Computed values

Hf2ZrSn2Se10 in P-3m1, neutral Se-on-Sn antisite, 45-atom cell, from the pure elements / r2SCAN+rVV10 (remark: doubtful: it includes the strain energy of another functional's geometry) / formation energy 1.93 eV
Sr₃TeO₆ in R3̄ / r²SCAN / shortest Te–O distance 1.94 angstrom / shortest Sr–O distance 2.45 angstrom
MnGa₂ in P4/mmm / r²SCAN / calculated density 6.71 g/cm3 / energy above the lowest-energy combination of other phases 25 meV atom⁻¹ / E_coh 3.13 eV atom⁻¹ / electronic DOS g(EF) 0.38 per eV per atom
GaH₂P₃O₁₀ in P2₁/c / r²SCAN / E above hull 0.0 meV atom⁻¹ / E_coh 4.96 eV atom⁻¹ / calculated density 2.97 g/cm3
NaPd4P2 in Cmmm / r²SCAN / hyperbolic spectral bandwidth Δ(ħω) 0.00 eV / mean imaginary dielectric constant ε₂ due to interband transitions at wavelengths of 800 to 2500 nm 36
SrAuP in P-6m2, (11-20) surface, 10.6 Å film / r²SCAN / work function 3.46 eV
Ti₃Co₂Cu in P4/mmm / PBEsol+DMFT / maximum long-time d-shell magnetic moment in the paramagnetic phase 0.425 Bohr magnetons / largest unscreened (instantaneous) d-shell local moment 1.655 Bohr magnetons / mass enhancement m*/m 1.488
C5H8ClN5O6 in P-1 / r2SCAN+rVV10 / energy separation ΔE to the next valence band 0.23 eV
Mn₃ZrS₅ in C2/m / r2SCAN+rVV10 / average volume per atom 17.8 Å³ per atom
Pd₂CuAl in I4/mmm / r²SCAN / E_form -0.65 eV atom⁻¹
Ca3Cu2O4Br2 in I4/mmm, at 600 K / r2SCAN+rVV10 / lattice component of thermal conductivity (κl) 2.1 W/(m·K) / kL (no isotope scattering) 2.1 W/(m·K) / phonon thermal conductivity κph in grains of size 100 nm 1.9 W/(m·K) / phononic thermal diffusivity 0.83 mm²/s / CV 2.54 MJ/(m³ K) / heat-capacity-weighted anharmonic linewidth-to-frequency ratio in percent 7.4
YCo(CN)₆ in P6₃/mmc / r²SCAN / maximum polar-mode LO frequency ωLO 2232 1/cm
Sc₃AgO in Cmcm / r²SCAN / magnetic moment 0.07 Bohr magnetons per atom
ZnAlSbTe in R3m, O on Sb's site, in the growth that favours it most / r2SCAN+rVV10 with HSE06 band edges / charge-state +1 formation energy (EF at the VB maximum) 2.46 eV / charge-state 0 formation energy (EF at the VB maximum) 3.75 eV / charge-state -1 formation energy (EF at the VB maximum) 4.08 eV / charge-state -2 formation energy (EF at the VB maximum) 6.26 eV / charge-state -3 formation energy (EF at the VB maximum) 8.08 eV
Cd2HgS3 in P63mc / PBEsol / calculated largest energy gap near the Fermi level 0.400 eV / calculated electronic gap between occupied and empty levels 0.400 eV
NaCaTmF₆ in P3 / r²SCAN / in-plane (ab) electron effective mass 0.56 m₀ / electron m* (∥ c) 0.60 m₀